Simulation summary

monoclinic Ag2ZnSiS4 [Pc, No. 7]
functional: DFT (r2SCAN)
volume of the unit cell: 333.6 Å³
number of formula units Z: 2

PtVSbS6 [P-1]
functional: r²SCAN+rVV10
conventional cell volume: 368.8 Å³
number of atoms in the cell: 18
volume per atom: 20.49 Å³

hexagonal BN [P-6m2, No. 187]
functional: MS2
volume of the unit cell: 11.57 Å³
number of atoms in the cell: 2

rhombohedral NaMnCl3 [R-3, No. 148]
functional: r²SCAN+U
unit cell volume (hexagonal axes, 30 atoms): 701.7 Å³
volume per atom: 23.39 Å³

tetragonal CdHgSnS4 [I-4, No. 82]
functional: DFT (PBEsol)
unit cell volume: 345.0 Å³
number of atoms in the cell: 14

La3PbTe4 [Pm-3m]
functional: PET-OMAD-S (machine-learned potential)
cell volume V: 262.8 Å³
number of formula units Z: 1

monoclinic SnSi5GeC5 [Pm, No. 6]
functional: DFT (PBEsol)
volume of the unit cell: 151.5 Å³
number of formula units Z: 1

monoclinic Ga2Si2O7 [P2_1/c, No. 14]
functional: r²SCAN0
unit-cell volume: 236.7 Å³
number of formula units Z: 2

SrZnSbF [P4/nmm]
functional: DFT (r2SCAN)
unit cell volume: 174.7 Å³
number of formula units Z: 2
volume per atom: 21.84 Å³

tetragonal ordered Ti0.5Hf0.5Ir [P4/mmm, No. 123]
functional: SevenNet-l3i5 (machine-learned potential)
unit cell volume: 65.85 Å³
number of atoms in the cell: 4

tetragonal BaGa2SiN4 [I-42m, No. 121]
functional: DFT (r2SCAN)
cell volume V: 207.2 Å³
number of atoms in the cell: 16
volume per atom: 12.95 Å³

rhombohedral FeRh3O6 [R3, No. 146]
functional: DFT (r2SCAN)
unit-cell volume (hexagonal axes): 314.4 Å³
number of atoms in the cell: 30
volume per atom: 10.48 Å³